Simulation summary

Compound & Symmetry & Theory & Result \\
\hline
Sc4AlN5 & C2/m & DFT-PBE & cell volume (20 atoms) 218.6 Å³ \\
BaBi2S6 & P-31m & DFT (LDA) & cell volume 255.5 Å³; number of atoms in the cell 9 \\
ZnTe & - & CHGNet 0.3.0 (machine-learned potential) & cell volume (8 atoms) 237.4 Å³ \\
GeTiCSn & Pmm2 & DFT-PBE & cell volume 78.40 Å³; number of atoms in the cell 4 \\
Ni$_2$LiCo$_6$Zr$_6$ & Immm & PET-OMat-S (machine-learned potential) & cell volume (30 atoms) 459.4 Å³; volume per atom 15.31 Å³ \\
Mg4Zn3O7 & R3m & MACE-MPA-0 (machine-learned potential) & cell volume (hexagonal axes) 414.9 Å³; number of atoms in the cell 42 \\
PdCuNi$_5$Ir & Immm & MACE-MPA-0 (machine-learned potential) & cell volume (Z = 2) 194.6 Å³; volume per atom 12.16 Å³ \\
CsV5Se8 & C2/m & r²SCAN+rVV10 & cell volume (Z = 2) 609.0 Å³ \\
Ti8Ir & I4/mmm & DFT-r2SCAN & cell volume 296.5 Å³; number of formula units Z 2 \\
Na$_2$RbFrOBr$_2$ & I4mm & DFT (LDA) & cell volume 381.7 Å³; number of atoms in the cell 14; volume per atom 27.26 Å³ \\
PdSr$_3$P$_4$ & Immm & DFT-r2SCAN & cell volume (Z = 2) 393.3 Å³; volume per atom 24.58 Å³ \\
C16H17NO6 & P-1 & r²SCAN+rVV10 & cell volume 730.4 Å³; number of formula units Z 2 \\